Zn2GeSiN4 (I-4, tetragonal), holes; HSE06+SOC; max. power factor/τ (T = 300 K) 56 ×10¹⁰ W/(m K² s); max. power factor/τ (T = 600 K) 83 ×10¹⁰ W/(m K² s); max. power factor/τ (T = 900 K) 88 ×10¹⁰ W/(m K² s)
BaBiSe2F (P4/nmm, tetragonal); r²SCAN+SOC (remark: The undoped crystal's own electrons and holes change the coefficient by 10 μV/K or more up to 10¹⁹ per cm³ at 600 K and up to 10²⁰ at 900 K, and the second set's often at heavier doping and lower temperature too. Those values, of which some even have their sign reversed, hang on the gap, and on giving electrons and holes the same relaxation time. r2SCAN usually makes a gap too narrow. HSE06 gives these bands a gap of 0.54 eV); ratio of electrical conductivity to relaxation time at 300 K without doping 0.0039 ×10¹⁸ per Ω m s; ratio of electrical conductivity to relaxation time at 600 K without doping 0.45 ×10¹⁸ per Ω m s; ratio of electrical conductivity to relaxation time at 900 K without doping 2.7 ×10¹⁸ per Ω m s
francium potassium iodide FrKI2 (R-3m, rhombohedral), ε_biax = +3% in the (0001) plane; r²SCAN; ε_zz (z normal to the (0001) plane) -3.479 %
Sc2CrNi9 intermetallic (P4/mmm, tetragonal), +1.5% uniaxial deformation along [001]; PET-OMat-S (machine-learned potential); average volume per atom 12.1 Å3/atom